Simulation summary

We ran revTPSS on TiSe2 in I41/amd and found that its conventional cell volume is 262.7 Å³, its number of atoms in the cell is 12 and its volume per atom is 21.90 Å³.

We ran DFT (PBEsol) on Hg₂TiSe₂S₂ in Fmm2 and found that its conventional cell volume (Z = 4) is 734.2 Å³ and its volume per atom is 26.22 Å³.

When AlB2-type chromium diboride in P6/mmm is calculated with OFR2, the conventional cell volume (3 atoms) is 23.21 Å³.

When FePt2Ga in I4/mmm is calculated with MACE-MPA-0 (machine-learned potential), the conventional cell volume is 116.8 Å³ and the number of formula units Z is 2.

When Zr2Nb3Ge4 in P21/c is calculated with r2SCAN meta-GGA, the conventional cell volume is 316.1 Å³ and the number of formula units Z is 2.

We ran r2SCAN meta-GGA on MgCdZn₂Te₄ in Cm and found that its conventional cell volume is 502.4 Å³ and its number of formula units Z is 2.

When In₃NAs₂ in P3m1 is calculated with DFT-LDA, the conventional cell volume is 138.9 Å³, the number of atoms in the cell is 6 and the volume per atom is 23.15 Å³.

We ran HISS+SOC on TaPt₂Al₂Ge in I4/mmm and found that its conventional cell volume is 360.2 Å³, its number of atoms in the cell is 24 and its volume per atom is 15.01 Å³.

When HgCu₂SbS₄ in I4̄2m is calculated with DFT (PBEsol), the conventional cell volume (16 atoms) is 343.4 Å³.

When Au₂Ga₂P₂SbAs in P2 is calculated with N12, the conventional cell volume is 180.7 Å³ and the number of formula units Z is 1.

We ran CAM-B3LYP on Sr₂LaTaO₆ in R3̄ and found that its conventional cell volume (hexagonal axes, 30 atoms) is 459.9 Å³.

When GeIn₂S₂Te₂ in R3m is calculated with rev-vdW-DF2, the conventional cell volume (hexagonal axes) is 539.2 Å³ and the number of atoms in the cell is 21.

When Rh₂TaGa in Fm3̄m is calculated with r2SCAN meta-GGA, the conventional cell volume is 238.1 Å³ and the number of atoms in the cell is 16.

We ran PET-OMat-S (machine-learned potential) on AuNiSn2 in P-3m1 and found that its conventional cell volume is 80.62 Å³, its number of formula units Z is 1 and its volume per atom is 20.15 Å³.

When AlB8 in P21/c is calculated with r2SCAN meta-GGA, the conventional cell volume (Z = 8) is 565.9 Å³.

We ran DFT (PBE) on CdMgSSe in P3m1 and found that its conventional cell volume (8 atoms) is 211.2 Å³ and its volume per atom is 26.40 Å³.

We ran DFT (PBEsol) on YSc₂In₂N₅ in Cm and found that its conventional cell volume (Z = 2) is 247.4 Å³.

When Cu₆SnWSe₄S₄ in Imm2 is calculated with r2SCAN+SOC, the conventional cell volume (32 atoms) is 673.8 Å³ and the volume per atom is 21.06 Å³.

We ran r2SCAN meta-GGA on Hf₄Zr₂CP₅ in Cm and found that its conventional cell volume is 411.3 Å³ and its number of formula units Z is 2.

When Na₂FeO₃ in C2/m is calculated with r2SCAN+U, the conventional cell volume is 259.2 Å³, the number of atoms in the cell is 24 and the volume per atom is 10.80 Å³.

We ran MS-B86bl on Ti2Ru6C in Fm-3m and found that its conventional cell volume (Z = 4) is 476.3 Å³.

When PtNiGe₂ in Pmc2₁ is calculated with PET-OMat-S (machine-learned potential), the conventional cell volume is 121.9 Å³, the number of formula units Z is 2 and the volume per atom is 15.23 Å³.

When MgZnTe2 in P-4m2 is calculated with DFT-LDA, the conventional cell volume is 121.8 Å³ and the number of formula units Z is 1.

When Th₂SnSe₅ in Amm2 is calculated with r2SCAN+rVV10, the conventional cell volume is 425.8 Å³ and the number of atoms in the cell is 16.